Calculated properties

r2SCAN+rVV10 run on monoclinic La6GeSb2Te3 (C2/m, #12) finished: electrons per atom (filled shells, La 5d) = 2.0, electrons per atom (filled shells, La 4f) = 0.2, band centre from the Fermi level (filled shells, La 4f) = -2.00 eV, electrons per atom (filled shells, Ge 4s) = 1.4, band centre from the Fermi level (filled shells, Ge 4s) = -7.66 eV, electrons per atom (filled shells, Ge 4p) = 3.1
DFT (r2SCAN) run on monoclinic Pd8VTi2 (C2/m, #12) finished: electrons per atom (filled shells, Ti 3d) = 2.7, band centre from the Fermi level (filled shells, Ti 3d) = -2.58 eV, electrons per atom (filled shells, V 3d) = 3.7, band centre from the Fermi level (filled shells, V 3d) = -1.62 eV, electrons per atom (filled shells, Pd 4d) = 9.3, band centre from the Fermi level (filled shells, Pd 4d) = -3.29 eV
r2SCAN+rVV10 run on rhombohedral InScNa2I6 (R3, #146) finished: electrons per atom (filled shells, Sc 3d) = 1.6, electrons per atom (filled shells, In 5s) = 1.9, band centre from the valence band top (filled shells, In 5s) = -2.68 eV, electrons per atom (filled shells, In 5p) = 1.0, electrons per atom (filled shells, I 5p) = 5.4, band centre from the valence band top (filled shells, I 5p) = -2.08 eV
r2SCAN+rVV10 run on hexagonal LaTe (P63/mmc, #194) finished: electrons per atom (filled shells, La 5d) = 2.2, electrons per atom (filled shells, La 4f) = 0.2, band centre from the Fermi level (filled shells, La 4f) = -2.34 eV, electrons per atom (filled shells, Te 5s) = 1.6, band centre from the Fermi level (filled shells, Te 5s) = -12.12 eV, electrons per atom (filled shells, Te 5p) = 4.4
DFT (r2SCAN) run on tetragonal Sn4In15Mg (P4/mmm, #123) finished: electrons per atom (filled shells, In 5s) = 1.3, band centre from the Fermi level (filled shells, In 5s) = -4.60 eV, electrons per atom (filled shells, In 5p) = 1.8, band centre from the Fermi level (filled shells, In 5p) = -3.67 eV, electrons per atom (filled shells, Sn 5s) = 1.6, band centre from the Fermi level (filled shells, Sn 5s) = -6.49 eV
DFT (r2SCAN) run on tetragonal TiZr2Si2 (P4/mbm, #127) finished: electrons per atom (filled shells, Zr 4d) = 3.2, band centre from the Fermi level (filled shells, Zr 4d) = -2.06 eV, electrons per atom (filled shells, Ti 3d) = 2.8, band centre from the Fermi level (filled shells, Ti 3d) = -1.16 eV, electrons per atom (filled shells, Si 3p) = 3.0, band centre from the Fermi level (filled shells, Si 3p) = -3.08 eV
r2SCAN+rVV10 run on K3Se2S (P-62m) finished: electrons per atom (filled shells, K 3p) = 6.0, band centre from the valence band top (filled shells, K 3p) = -13.57 eV, electrons per atom (filled shells, Se 4p) = 4.8, band centre from the valence band top (filled shells, Se 4p) = -1.80 eV, electrons per atom (filled shells, S 3p) = 4.8, band centre from the valence band top (filled shells, S 3p) = -2.19 eV
r2SCAN+rVV10 run on AuICl2 (Pnma) finished: electrons per atom (filled shells, Au 5d) = 9.2, band centre from the valence band top (filled shells, Au 5d) = -3.90 eV, electrons per atom (filled shells, I 5p) = 4.9, band centre from the valence band top (filled shells, I 5p) = -2.03 eV, electrons per atom (filled shells, Cl 3p) = 5.4, band centre from the valence band top (filled shells, Cl 3p) = -1.91 eV
DFT (r2SCAN) run on trigonal Au2RhMg6 (P-3m1, #164) finished: electrons per atom (filled shells, Rh 4d) = 9.0, band centre from the Fermi level (filled shells, Rh 4d) = -1.93 eV, electrons per atom (filled shells, Au 5d) = 9.8, band centre from the Fermi level (filled shells, Au 5d) = -5.27 eV
r2SCAN+rVV10 run on triclinic C30H26N12S2 (P-1, #2) finished: electrons per atom (filled shells, C 2p) = 2.6, band centre from the valence band top (filled shells, C 2p) = -5.42 eV, electrons per atom (filled shells, H 1s) = 0.7, band centre from the valence band top (filled shells, H 1s) = -6.00 eV, electrons per atom (filled shells, N 2p) = 3.5, band centre from the valence band top (filled shells, N 2p) = -5.31 eV
DFT (r2SCAN) run on orthorhombic InAc2LiS5 (Cmc21, #36) finished: electrons per atom (filled shells, S 3p) = 4.7, band centre from the valence band top (filled shells, S 3p) = -1.81 eV
DFT (r2SCAN) run on tetragonal RhNi2MgB (P4/mmm, #123) finished: electrons per atom (filled shells, Ni 3d) = 8.9, band centre from the Fermi level (filled shells, Ni 3d) = -1.77 eV, electrons per atom (filled shells, Rh 4d) = 8.5, band centre from the Fermi level (filled shells, Rh 4d) = -2.72 eV, electrons per atom (filled shells, B 2p) = 2.7, band centre from the Fermi level (filled shells, B 2p) = -4.56 eV
r2SCAN+rVV10 run on Rb2SrCaCl6 (P21/c) finished: electrons per atom (filled shells, Rb 4p) = 6.0, band centre from the valence band top (filled shells, Rb 4p) = -8.07 eV, electrons per atom (filled shells, Cl 3p) = 5.8, band centre from the valence band top (filled shells, Cl 3p) = -0.67 eV
DFT (r2SCAN) run on Rb4Cd3F10 (I4/mmm) finished: electrons per atom (filled shells, Rb 4p) = 6.0, band centre from the valence band top (filled shells, Rb 4p) = -8.16 eV, electrons per atom (filled shells, Cd 4d) = 9.9, band centre from the valence band top (filled shells, Cd 4d) = -5.19 eV, electrons per atom (filled shells, F 2p) = 5.8, band centre from the valence band top (filled shells, F 2p) = -1.90 eV
DFT (r2SCAN) run on tetragonal ZnNd2BaO5 (I4/mcm, #140) finished: electrons per atom (filled shells, O 2p) = 5.1, band centre from the valence band top (filled shells, O 2p) = -1.81 eV
DFT (r2SCAN) run on beta-V3S finished: electrons per atom (filled shells, V 3d) = 4.1, band centre from the Fermi level (filled shells, V 3d) = -1.99 eV, electrons per atom (filled shells, S 3p) = 4.4, band centre from the Fermi level (filled shells, S 3p) = -7.09 eV